Computed values

1. CaInSi (#156), spin-orbit: if heavy: DFT-r2SCAN logarithmic average phonon frequency ω_log in r2SCAN, including any spin-orbit correction 7.8 meV, clean-limit λ_L (r2SCAN, SOC-corrected where applicable) 71 nm, ξ_clean (r²SCAN, incl. spin-orbit coupling correction, if any) 79 nm, relative spread of the superconducting gap over the Fermi surface (r2SCAN, with any SOC correction) 57 %, λ⟨ω²⟩ (r2SCAN, with any SOC correction) 149 meV², thermodynamic critical magnetic field at 0 K 43 mT